Computed values

r2SCAN run on WMo3 in Fm-3m finished: unit cell volume = 251.3 Å³, number of formula units Z = 4